First-principles data

1. Al2 Mg1 Pd2 in #164, (01-11) surface plane: r2SCAN meta-GGA work function 4.0 eV
2. Ca2 N5 P1 W1 in #129: r2SCAN meta-GGA magnetic moment per atom 0.0 μ_B/atom
3. CdCN2 in R-3m, compare: mixture: LDA against the same mixture E(compound) − E(competing-phase mixture) in DFT-LDA -17 meV atom⁻¹
4. Cr9 K2 Ni1 S16 in #2: r2SCAN meta-GGA (remark: the magnetic order is undecided) largest site-resolved magnetic moment 2.75 μ_B, magnetization 0.23 T, min(E_non-FM) − EFM -13 meV per magnetic atom
5. tetragonal LaOCl in P4/nmm: r2SCAN meta-GGA ρ 5.36 g/cm³, ΔE vs. competing phases -206 meV atom⁻¹, E_coh per atom 6.20 eV per atom; vs lab value: density = 5.41 g/cm³ (PbFCl type, X-ray density from lattice constants, X-ray diffraction)
6. Cu2 O2 Pb1 in #15: r2SCAN meta-GGA average electron effective mass 0.43 mₑ
7. inverse spinel magnesium indium sulfide in #74: r2SCAN+rVV10 ρ 4.12 g/cm³, E_coh per atom 3.83 eV per atom; vs lab value: MgIn2S4 (spinel, Fd-3m): density = 4.132 g/cm³ (X-ray density)
8. N12 P6 S1 Zn4 in #217, (111) surface plane: r2SCAN meta-GGA (remark: may be polar) surface energy σ 2.3 J/m²